Simulation summary

Crystal & Symmetry & Method & Result \\
\hline
Sc2FeRuRh4B2 & P4/mbm & DFT-r2SCAN & average Bader volume per Sc atom 9.7 Å^3; average Bader volume per Fe atom 11.0 Å^3; average Bader volume per Ru atom 15.3 Å^3; average Bader volume per Rh atom 17.4 Å^3; average Bader volume per B atom 7.6 Å^3 \\
rhombohedral Li8Se6Th & R-3, no. 148 & DFT-r2SCAN & average Bader volume per Li atom 3.9 Å^3; average Bader volume per Th atom 21.6 Å^3; average Bader volume per Se atom 42.5 Å^3 \\
Mg4Zn & I4/m & DFT-r2SCAN & average Bader volume per Mg atom 15.3 Å^3; average Bader volume per Zn atom 41.1 Å^3 \\
rhombohedral CuPt4 & R-3m, no. 166 & DFT-r2SCAN & average Bader volume per Pt atom 15.6 Å^3; average Bader volume per Cu atom 10.7 Å^3 \\
rhombohedral I6In2MgSr & R3, no. 146 & r²SCAN+rVV10 & average Bader volume per Sr atom 20.3 Å^3; average Bader volume per Mg atom 6.6 Å^3; average Bader volume per In atom 35.0 Å^3; average Bader volume per I atom 52.5 Å^3 \\
hexagonal As2Ho2Ni & P63/mmc, no. 194 & DFT-r2SCAN & average Bader volume per Ho atom 16.0 Å^3; average Bader volume per Ni atom 15.0 Å^3; average Bader volume per As atom 27.0 Å^3 \\
hexagonal PPdSm & P63/mmc, no. 194 & DFT-r2SCAN & average Bader volume per Sm atom 17.7 Å^3; average Bader volume per Pd atom 20.0 Å^3; average Bader volume per P atom 21.1 Å^3 \\
NbNi2Pd3 & Cmmm & DFT-r2SCAN & average Bader volume per Nb atom 12.3 Å^3; average Bader volume per Ni atom 11.9 Å^3; average Bader volume per Pd atom 15.6 Å^3 \\
Co4IrS8 & C2/m & DFT-r2SCAN & average Bader volume per Co atom 9.0 Å^3; average Bader volume per Ir atom 15.1 Å^3; average Bader volume per S atom 18.7 Å^3 \\
Cs3VCl7 & P4/mbm & r²SCAN+U+rVV10 & average Bader volume per Cs atom 37.9 Å^3; average Bader volume per V atom 8.2 Å^3; average Bader volume per Cl atom 31.7 Å^3 \\
trigonal Ag2Zn4Zr3 & P-3m1, no. 164 & DFT-r2SCAN & average Bader volume per Zr atom 16.4 Å^3; average Bader volume per Ag atom 19.4 Å^3; average Bader volume per Zn atom 17.4 Å^3 \\
triclinic C11H9AgClN3S & P-1, no. 2 & r²SCAN+rVV10 & average Bader volume per Ag atom 23.9 Å^3; average Bader volume per C atom 10.0 Å^3; average Bader volume per N atom 12.8 Å^3; average Bader volume per H atom 6.4 Å^3; average Bader volume per S atom 22.9 Å^3; average Bader volume per Cl atom 32.1 Å^3 \\
hexagonal RuSi2Ti6 & P-62m, no. 189 & DFT-r2SCAN & average Bader volume per Ti atom 11.8 Å^3; average Bader volume per Ru atom 24.2 Å^3; average Bader volume per Si atom 23.0 Å^3 \\
tetragonal AcO7Rb2Ta2 & I4/mmm, no. 139 & DFT-r2SCAN & average Bader volume per Rb atom 24.6 Å^3; average Bader volume per Ac atom 19.8 Å^3; average Bader volume per Ta atom 9.7 Å^3; average Bader volume per O atom 13.8 Å^3 \\
monoclinic AlCrNa2O4 & P2/m, no. 10 & r²SCAN+U & average Bader volume per Na atom 7.4 Å^3; average Bader volume per Al atom 3.3 Å^3; average Bader volume per Cr atom 7.8 Å^3; average Bader volume per O atom 13.1 Å^3 \\
Ti2NbP & Pnma & DFT-r2SCAN & average Bader volume per Ti atom 11.8 Å^3; average Bader volume per Nb atom 19.2 Å^3; average Bader volume per P atom 19.8 Å^3 \\